Computed values

Crystal & Symmetry & Theory & Result \\
\hline
C15H10N2OS & P-1 & r2SCAN+rVV10 & mean Bader charge on carbon atoms 0.17 e; mean Bader charge on hydrogen atoms 0.07 e; mean Bader charge on oxygen atoms -1.15 e; mean Bader charge on nitrogen atoms -1.22 e; mean Bader charge on sulfur atoms 0.34 e \\
SrS2O6 & R3 & r2SCAN+rVV10 & mean Bader charge on strontium atoms 1.73 e; mean Bader charge on sulfur atoms 3.30 e; mean Bader charge on oxygen atoms -1.39 e \\
Cs2RbRhCl6 & Fm-3m & r2SCAN+rVV10 & mean Bader charge on cesium atoms 0.88 e; mean Bader charge on rubidium atoms 0.85 e; mean Bader charge on rhodium atoms 1.05 e; mean Bader charge on chlorine atoms -0.61 e \\
Y4GaC2Bi & P-6m2 & r2SCAN & mean Bader charge on yttrium atoms 1.73 e; mean Bader charge on gallium atoms -1.32 e; mean Bader charge on carbon atoms -2.31 e; mean Bader charge on bismuth atoms -0.98 e \\
Na2H2P2O7·6H2O & C2/c & r2SCAN+rVV10 & mean Bader charge on sodium atoms 0.89 e; mean Bader charge on hydrogen atoms 0.63 e; mean Bader charge on phosphorus atoms 3.87 e; mean Bader charge on oxygen atoms -1.42 e \\
Ag3Au2Ge & Imma & r2SCAN & mean Bader charge on silver atoms 0.14 e; mean Bader charge on gold atoms -0.36 e; mean Bader charge on germanium atoms 0.31 e \\
Mn2Rh9Pd & P4/mmm & r2SCAN & mean Bader charge on manganese atoms 0.92 e; mean Bader charge on rhodium atoms -0.20 e; mean Bader charge on palladium atoms -0.06 e \\
Ag2MnGeTe4 & I-42m & r2SCAN+rVV10 & mean Bader charge on silver atoms 0.13 e; mean Bader charge on manganese atoms 0.96 e; mean Bader charge on germanium atoms 0.48 e; mean Bader charge on tellurium atoms -0.42 e \\
LaMgZn2 & P6_3/mmc & r2SCAN & mean Bader charge on lanthanum atoms 1.21 e; mean Bader charge on magnesium atoms 1.29 e; mean Bader charge on zinc atoms -1.25 e \\
EuScSi2O7 & C2 & r2SCAN & mean Bader charge on europium atoms 2.17 e; mean Bader charge on scandium atoms 2.18 e; mean Bader charge on silicon atoms 3.32 e; mean Bader charge on oxygen atoms -1.57 e \\
Mg2Co5SiB2 & P4/mbm & r2SCAN & mean Bader charge on magnesium atoms 1.61 e; mean Bader charge on cobalt atoms -0.48 e; mean Bader charge on silicon atoms 0.19 e; mean Bader charge on boron atoms -0.51 e \\
NiPtCuIn & F-43m & r2SCAN & mean Bader charge on nickel atoms -0.01 e; mean Bader charge on platinum atoms -0.95 e; mean Bader charge on copper atoms 0.20 e; mean Bader charge on indium atoms 0.77 e \\